Within PBEsol+DMFT, YTi2N3 (I4/mmm) is found to have an electronic specific heat coefficient of 6.846 mJ/(mol K²).
Within PBEsol+DMFT, Fe3InSn2 (P6/mmm) (at 12 GPa) is found to have an electronic specific heat coefficient of 165.60 mJ/(mol K²).
The (010) surface of La2CoPtGe4 (Amm2) (4.3 Å film) was studied in PBEsol+DMFT, where its electronic specific heat coefficient equals 14.128 mJ/(mol K²).
the FeAl6Si2 (10-10) surface (P-62m) (11.5 Å film) was studied in PBEsol+DMFT, where its electronic specific heat coefficient equals 6.255 mJ/(mol K²).
Within PBEsol+DMFT, PdSe2F (C2221) is found to have an electronic specific heat coefficient of 4.396 mJ/(mol K²).
Fe2CrCSn (P4/mmm) was studied in PBEsol+DMFT, where its electronic specific heat coefficient equals 65.40 mJ/(mol K²).
Within PBEsol+DMFT, Zr2NbAu (P4/mmm) is found to have an electronic specific heat coefficient of 11.392 mJ/(mol K²).
V2CSb (P63/mmc) was studied in PBEsol+DMFT, where its electronic specific heat coefficient equals 13.308 mJ/(mol K²).